{"compound": "CdHgTe2", "space_group": "P3m1", "method": "PET-OMAD-S (machine-learned potential)", "entropy (298.15 K) [J/(mol K)]": 206.08}
{"compound": "trigonal GaB2P3", "space_group": "P3m1, No. 156", "method": "DFT (PBEsol)", "entropy (298.15 K) [J/(mol K)]": 95.16}
{"compound": "trigonal GaInP2", "space_group": "P3m1, No. 156", "method": "DFT (PBEsol)", "entropy (298.15 K) [J/(mol K)]": 119.08}
{"compound": "rhombohedral copper indium disulfide (CuInS2)", "space_group": "R-3m, No. 166", "method": "DFT (PBEsol)", "entropy (298.15 K) [J/(mol K)]": 137.04}
{"compound": "rhombohedral AlBNP", "space_group": "R3m, No. 160", "method": "DFT (PBEsol)", "entropy (298.15 K) [J/(mol K)]": 43.28}
{"compound": "TaSiAs", "space_group": "P4/nmm", "method": "PET-OMAD-S (machine-learned potential)", "entropy (298.15 K) [J/(mol K)]": 81.69}